Li3N12Na in No. 12 by B3LYP (remark: doubtful: it includes the strain energy of another functional's geometry) => enthalpy of mixing ΔH_mix from the C2/m end members LiN3 and NaN3 11.05 meV per atom